* DyHg2 (P6/mmm): r²SCAN elastic shear modulus 34.1 GPa, Young's modulus of elasticity 88.8 GPa, Poisson coefficient 0.30, ρ 13.2 g/cm^3, modulus of hydrostatic compression 71.6 GPa, Ranganathan–Ostoja-Starzewski anisotropy index 0.36
* HfMoSeTe3 (P-6m2): MS-PBEl density of states N(E) averaged over approximately EF ± 0.4 eV 0.362 states/eV per atom
* Cu3CdCl8 (C2/m): r2SCAN+U+rVV10 net magnetization 0.00 μB per atom
* RhSbS4 (C2/m): r2SCAN+rVV10 V/N 20.8 Å^3/atom